{"formula": "GeTeTh", "sg": "#139", "xc": "r2SCAN meta-GGA", "volume [Å3/atom]": 27.4}
{"formula": "Na3Pd4P", "sg": "P4/mmm", "xc": "r2SCAN meta-GGA", "calculated band-gap energy [eV]": 0.00}
{"formula": "F₅FeKRb₂", "sg": "#113", "xc": "GGA-PBEsol", "maximum on-site magnetic moment [Bohr magnetons]": 3.28, "magnetisation μ0M [T]": 0.00, "energy gain of the FM state over the most stable alternative spin configuration [meV per magnetic atom]": -18}
{"formula": "AgKTe", "sg": "#194", "xc": "GGA-PBE", "magnetic moment per atom [μB/atom]": 0.00}